DFT results

r²SCAN with HSE06's shift gives amorphous hafnium silicon magnesium oxide (Si/(Hf+Si+Mg) = 0.24, Mg/(Hf+Si+Mg) = 0.19) (remark: a learned potential made the glass) a theoretical optical band gap E_g from the Tauc plot of 5.761 eV and a refractive index n at λ = 633 nm of 1.889.
r²SCAN + spin-orbit coupling gives InHgAsSe (space group R3m) (remark: The undoped crystal's own electrons and holes change the coefficient by 10 μV/K or more up to 10¹⁹ per cm³ at 300 K, up to 10¹⁹ at 600 K and up to 10²⁰ at 900 K, and the second set's often at heavier doping and lower temperature too. Those values, of which some even have their sign reversed, hang on the gap, and on giving electrons and holes the same relaxation time. r2SCAN can close a real gap) an intrinsic σ/τ at 300 K of 0.46 ×10¹⁸ per Ω m s, an intrinsic σ/τ at 600 K of 1.4 ×10¹⁸ per Ω m s and an intrinsic σ/τ at 900 K of 2.6 ×10¹⁸ per Ω m s.